Computed values

Crystal; Space group; Case; Theory; Remark; Result
Cs(H2S)(SeH); Pnma, No. 62; -; derived from HSE06, and from the study of self-trapping (r²SCAN, with the carrier's self-interaction removed), with any spin-orbit correction; -; calculated band gap (including any spin-orbit correction) minus the self-trapped hole level depth 1.76 eV
Ga3AlAs2Bi2; Cmm2, No. 35; -; PBEsol; -; Debye temperature from elastic wave velocities 237.0 K
RbNaCdSe2; Cccm, No. 66; -; LDA; doubtful: it includes the strain energy of another functional's geometry; formation energy from the elements -0.93 eV/atom
K3La3ZrS8; R-3m, No. 166; -; r²SCAN+rVV10; -; "energy above hull (E_hull) 34 meV/atom; E_coh 5.18 eV/atom; theoretical density 3.34 g/cc"
NiRhNbO6; P42nm, No. 102; -; r²SCAN+U; -; "occupation n_2p per O atom 4.9; occupied O 2p band centre relative to the VBM -3.28 eV"
Fe2MoO4; C2/m, No. 12; -; r²SCAN+U; -; "effective mass of holes at 5° to the bc-plane normal 3.4 mₑ; hole effective mass along the b axis 8.4 mₑ; effective hole mass along a direction tilted 5° from the c axis 9.7 mₑ"
cubic diamond (C); -; C self-interstitial neighboring a substitutional Be dopant; HSE06; Be_C–C_i(0) has rearranged away from the named sites; binding energy of the complex (> 0 is attractive) for (Be_C-C_i)^0 formed from Be_C^- + C_i^+ 6.22 eV
RaAu2Br6; Immm, No. 71; constrained to the RaAu2Cl6 lattice; PBEsol; -; lowest optical phonon frequency at Γ (imaginary shown as negative) -42.68 cm^-1
Mg3Rh2Cu; Cmmm, No. 65; -; PBEsol; -; incompressibility 110 GPa
C27H20OSe2; P-1; -; r²SCAN; -; reciprocal of the direction-averaged inverse hole effective mass 4.873 mₑ
non-crystalline SiO2-MgO (molar ratio 78:22); -; -; r²SCAN+rVV10; a learned potential made the glass; "mean Z*_Mg 1.97 e; mean Z*_O -1.61 e; mean Z*_Si 3.13 e"
RbK4Br5; I4/mmm, No. 139; -; r²SCAN+rVV10 shifted to the HSE06 gap; -; "direct-transition absorption onset at α = 1 × 10⁴ cm⁻¹ 5.64 eV; calculated onset energy in excess of the band gap Eg 0.01 eV; direct-transition absorption onset at α = 10 × 10⁴ cm⁻¹ 6.38 eV; α_dir(589 nm) 0.00 per μm; maximum theoretical PV efficiency for a 0.5-micrometer-thick absorber (direct absorption only) 0.0 %"